- PbSnO₃/KTaO₃ heterojunction (substrate: PrScO₃(001)): a dielectric-dependent hybrid+SOC hole barrier from the first layer into the second layer 0.531 eV, computed energy gap of the first layer 3.028 eV, computed energy gap of the second layer 3.677 eV
- β-Al1.5Ga0.5O3/β-AlGaO3 on β-AlGaO3(−201): a dielectric-dependent hybrid+SOC (remark: this method failed a lab check: barrier for holes) hole barrier from the first layer into the second layer -0.203 eV
- Al0.5Ga0.5N/AlN on Al0.5Ga0.5N(0001): HSE06+SOC (remark: this method failed a lab check: barrier for holes) hole barrier from the first layer into the second layer 0.263 eV
- BaTiO₃/Ba₀.₅Ca₀.₅Zr₀.₇₅Ti₀.₂₅O₃ heterojunction (substrate: Ba₀.₅Ca₀.₅Zr₀.₇₅Ti₀.₂₅O₃(001)): a dielectric-dependent hybrid+SOC hole barrier from the first layer into the second layer 0.747 eV, computed energy gap of the first layer 3.095 eV, computed energy gap of the second layer 4.582 eV
- β-Al0.75In0.25GaO3/β-Al0.5Ga1.5O3 on β-Al0.75In0.25GaO3(010): a dielectric-dependent hybrid+SOC (remark: this method failed a lab check: barrier for holes) hole barrier from the first layer into the second layer -0.048 eV
- KTaO₃/AgTaO₃ heterojunction (substrate: SrTiO₃(001)): a dielectric-dependent hybrid+SOC hole barrier from the first layer into the second layer -0.766 eV, computed energy gap of the first layer 3.854 eV, computed energy gap of the second layer 3.285 eV
- In0.4375Al0.5625As/In0.4375Al0.5625P on In0.875Ga0.125P(001): HSE06+SOC hole barrier from the first layer into the second layer 0.320 eV, computed energy gap of the first layer 1.600 eV, computed energy gap of the second layer 1.840 eV
- BaZr₀.₂₅Ti₀.₇₅O₃/KTaO₃ heterojunction (substrate: KTaO₃(001)): a dielectric-dependent hybrid+SOC hole barrier from the first layer into the second layer 0.166 eV, computed energy gap of the first layer 3.459 eV, computed energy gap of the second layer 3.775 eV
- β-Al₀.₇₅Ga₁.₂₅O₃/β-Ga₂O₃ heterojunction (substrate: β-Ga₂O₃(010)): a dielectric-dependent hybrid+SOC (remark: this method failed a lab check: barrier for holes) hole barrier from the first layer into the second layer 0.00771 eV
- β-AlIn₀.₅Ga₀.₅O₃/β-Al₀.₇₅In₀.₂₅GaO₃ heterojunction (substrate: β-AlIn₀.₅Ga₀.₅O₃(010)): a dielectric-dependent hybrid+SOC (remark: this method failed a lab check: barrier for holes) hole barrier from the first layer into the second layer -0.109 eV
- Ge/ZnS₀.₁₈₇₅Se₀.₈₁₂₅ heterojunction (substrate: Ge(110)): HSE06+SOC hole barrier from the first layer into the second layer 1.618 eV, computed energy gap of the first layer 0.716 eV, computed energy gap of the second layer 2.360 eV
- Sr₀.₅Ca₀.₅Hf₀.₅Sn₀.₅O₃/SrZrO₃ heterojunction (substrate: SrZrO₃(001)): a dielectric-dependent hybrid+SOC hole barrier from the first layer into the second layer -0.141 eV, computed energy gap of the first layer 6.42 eV, computed energy gap of the second layer 5.93 eV
- Sr₀.₅Pb₀.₅TiO₃/La₀.₅Bi₀.₅ScO₃ heterojunction (substrate: Sr₀.₅Pb₀.₅TiO₃(001)): a dielectric-dependent hybrid+SOC hole barrier from the first layer into the second layer 0.126 eV, computed energy gap of the first layer 2.560 eV, computed energy gap of the second layer 3.755 eV
- CaSnO₃/K₀.₅Ag₀.₅SbO₃ heterojunction (substrate: SrTiO₃(001)): a dielectric-dependent hybrid+SOC hole barrier from the first layer into the second layer -1.206 eV, computed energy gap of the first layer 5.189 eV, computed energy gap of the second layer 1.165 eV
- CdS₀.₅₆₂₅Te₀.₄₃₇₅/Al₀.₃₇₅Ga₀.₆₂₅Sb heterojunction (substrate: GaSb(110)): HSE06+SOC hole barrier from the first layer into the second layer -1.083 eV, computed energy gap of the first layer 1.317 eV, computed energy gap of the second layer 1.047 eV